Calculated properties

According to r2SCAN, iron in an interstitial position in cubic Co24Pt5 in I-43m (remark: with one Co atom pushed out of its site, with the framework broken) has a binding energy of one added Fe atom of -2.23 eV.